spin-polarised G0W0 from HSE06 predicts that CuHgO2 (C2/m) (start: HSE06) has an E(lowest unoccupied d) − E_CBM (G₀W₀/HSE06) of 0.77 eV.